HfB2O5 (Pbcn); r2SCAN meta-GGA; volume: 11.5 Å³ per atom
Cu3Si (Pm-3m); r²SCAN+D3(BJ); volume: 11.5 Å³ per atom
P-3m1 BaMg2P2(0001) on Fm-3m CaF2(111); r²SCAN+rVV10 with HSE06 band edges; valence offset (film less substrate): 5.87 eV; conduction offset (film less substrate): -1.87 eV
Ag$_{2}$CaS$_{2}$ (P-3m1, no. 164), p-type transport; r²SCAN + SOC; Seebeck coefficient at 300 K (doping 1e+18 per cm³): 625 μV/K; Seebeck coefficient at 300 K (doping 1e+19 per cm³): 427 μV/K; Seebeck coefficient at 300 K (doping 1e+20 per cm³): 234 μV/K; Seebeck coefficient at 300 K (doping 1e+21 per cm³): 80 μV/K